First-principles data

K2MnO2 (Ibam); HSE06; total spin moment 0.00 μB per formula unit
Ir6In2Sn3B2 (P-62m); LDA; total spin moment 0.00 μB per formula unit
tetragonal Co₅CrTa₂B₂ (No. 127); PBE (remark: another spin order may be lower); total spin moment 4.42 μB per formula unit
orthorhombic CdTe (No. 61); r2SCAN; total spin moment 0.00 μB per formula unit
MgCrP2O7 (P-1); r2SCAN+U; total spin moment 0.00 μB per formula unit
MoSi2-type Zr2Pd (I4/mmm); r2SCAN; total spin moment 0.00 μB per formula unit
beta-CrRbCl₃; PBEsol+SOC (remark: not the ground state); total spin moment 4.00 μB per formula unit
A15 V₃Si; r2SCAN+D4; total spin moment 0.75 μB per formula unit
rhombohedral SrRb₃IO₆ (No. 167); r2SCAN; total spin moment 0.00 μB per formula unit
stibioclaudetite (SbAsO₃); HSE06+D3; total spin moment 0.00 μB per formula unit
monoclinic ScCuAgF₆ (No. 15); r2SCAN; total spin moment 0.00 μB per formula unit
tetragonal MnSrSb₂ (No. 129); PBEsol; total spin moment 0.00 μB per formula unit
monoclinic SbF₃ (No. 12); r2SCAN+rVV10; total spin moment 0.00 μB per formula unit
tetragonal Cr₅WV₄ (No. 123); r2SCAN; total spin moment 0.00 μB per formula unit
trigonal CoTiAs₂ (No. 164); r2SCAN; total spin moment 1.26 μB per formula unit
tetragonal Ni₆MnV (No. 123); r2SCAN+rVV10; total spin moment 5.17 μB per formula unit
trigonal VSeTe (No. 156); PBE+D3(BJ); total spin moment 0.82 μB per formula unit
monoclinic Sc₂Zn₂S₅ (No. 15); r2SCAN+rVV10; total spin moment 0.00 μB per formula unit
monoclinic PuIn₃Cl₆ (No. 14); r2SCAN+U; total spin moment 5.0 μB per formula unit
orthorhombic Ni₂PtFe₃ (No. 51); BEEF-vdW (remark: another spin order may be lower); total spin moment 9.61 μB per formula unit
monoclinic Na₂TeO₃ (No. 4); r2SCAN; total spin moment 0.00 μB per formula unit
1T-MoS₂ (No. 164); r2SCAN+D4; total spin moment 0.00 μB per formula unit
Ca3YGe2SbTeO14 (Pmna); HSE06; total spin moment 0.00 μB per formula unit
Ba2La2Mn4O11 (Cmmm); r2SCAN (remark: other calculations of this phase find no net moment); total spin moment 16.00 μB per formula unit
orthorhombic Cu₂S (No. 63); r2SCAN+rVV10; total spin moment 0.00 μB per formula unit
trigonal CdPrPSe (No. 156); r2SCAN+rVV10 (remark: 4f moments left out); total spin moment 0.00 μB per formula unit
tetragonal OsBa₂As₂ (No. 139); LDA; total spin moment 0.23 μB per formula unit
hexagonal TaTi₂HfN₄ (No. 194); r2SCAN (remark: the magnetic order is undecided); total spin moment 0.00 μB per formula unit
rhombohedral SmNaTe₂ (No. 166); r2SCAN (remark: doubtful: the cell isn't fully relaxed; other calculations of this phase find no net moment); total spin moment 5.02 μB per formula unit
chalcopyrite MnGeP₂; OFR2 (remark: in its own antiferromagnetic order); total spin moment 0.00 μB per formula unit
rhombohedral MnW (No. 166); r2SCAN (remark: not the ground state); total spin moment 2.38 μB per formula unit
Sc2Ni2Ge (I4/mmm); r2SCAN; total spin moment 0.00 μB per formula unit